{"formula": "CaZn", "sg": "Cmcm", "xc": "r2SCAN", "rms displacement of Ca along the a axis at 298 K [angstrom]": 0.125, "r.m.s. amplitude of vibration of calcium parallel to the b axis at 298 K [angstrom]": 0.123, "√⟨u_c²⟩ of Ca at 298 K [angstrom]": 0.124, "rms displacement of Zn along the a axis at 298 K [angstrom]": 0.141, "r.m.s. amplitude of vibration of zinc parallel to the b axis at 298 K [angstrom]": 0.130, "√⟨u_c²⟩ of Zn at 298 K [angstrom]": 0.112}
{"formula": "La-Ni-Au compound La3Ni2Au4", "sg": "C2/m", "xc": "r2SCAN", "closest Ni–Au contact distance [angstrom]": 2.53, "closest La–Ni contact distance [angstrom]": 3.12, "closest La–Au contact distance [angstrom]": 3.16}
{"formula": "Tl2MgCl3F", "sg": "Immm", "xc": "r2SCAN+rVV10", "E_above_hull [meV/atom]": 43, "cohesive energy E_c [eV per atom]": 3.59, "volumetric mass density [g/cm^3]": 5.63, "formation energy with SOC [eV per atom]": -1.916}
{"formula": "Y-Fe-Co compound Y3Fe7Co2", "sg": "R-3m", "xc": "r2SCAN", "closest Fe–Co contact distance [angstrom]": 2.44, "d_NN(Fe–Fe) [angstrom]": 2.57, "closest Y–Co contact distance [angstrom]": 2.99, "closest Y–Fe contact distance [angstrom]": 3.00}